crystal, space group, functional, remark, result
Ni8H, Fm-3m, DFT (r2SCAN), -, total spin moment per formula unit 5.40 μB
stibivanite (VSb2O5), C2/c, r²SCAN+U+rVV10, -, magnetic moment 0.00 μB per formula unit
LiInS2, R-3m, r²SCAN+rVV10, -, net moment 0.00 μB/formula unit
Na₃SF, Pnma, r²SCAN+rVV10, -, net moment per formula unit 0.00 μB
SrSmAl6, P-6m2, DFT (r2SCAN), 4f moments left out, net moment per formula unit 0.00 μB
Ge₅Te₂, P4̄m2, r²SCAN+rVV10, -, net moment per formula unit 0.00 μB
intermetallic TiCu₃, Pm3̄m, PBEsol+SOC, -, net magnetic moment 1.00 μB per formula unit
C15 HfV₂, -, DFT (r2SCAN), in its own antiferromagnetic order, total spin moment 0.00 μB per formula unit
Zr₃₆GaGe₁₇N₁₈, P6̄m2, DFT (r2SCAN), -, total spin moment 0.00 μB/formula unit
Lu₃AlS₆ (lutetium aluminum sulfide), Ia3̄, DFT (r2SCAN), -, total spin moment 0.00 μB/formula unit
KYb(BH₄)₄, C2/c, DFT (r2SCAN), -, total spin moment 0.00 μB per formula unit
rhombohedral Ba₂BiSbO₆, -, DFT (r2SCAN), -, total spin moment per formula unit 0.00 μB
ThCr₂Si₂ (thorium chromium silicide), I4/mmm, DFT-PBE, -, net moment per formula unit 0.00 μB
1T-CrTe₂, P3̄m1, HSEsol, in its own antiferromagnetic order, magnetic moment 0.00 μB/formula unit
Hf₂ZrCrN₄ (hafnium zirconium chromium nitride), Pmmm, LDA (VWN), another spin order may be lower, net moment per formula unit 2.42 μB
NaTiWO₄ (sodium titanium tungsten oxide), P3m1, optB86b-vdW, another spin order may be lower, net moment per formula unit 0.69 μB